DFT results

Within DFT-PBEsol, Ba$_{5}$Sb$_{2}$OS (space group P4/mmm, tetragonal) is found to have a unit cell volume (9 atoms) of 316.6 Å³.
Within SOGGA, Pd$_{2}$AuAl (space group P4/mmm, tetragonal) is found to have a volume of the conventional unit cell of 58.63 Å³ and a number of formula units Z of 1.